Calculated properties

Formula & Space group & Theory & Volume of the unit cell (6 atoms) [Å³] \\
\hline
LaSiAl & P63/mmc & PBEsol & 133.5 \\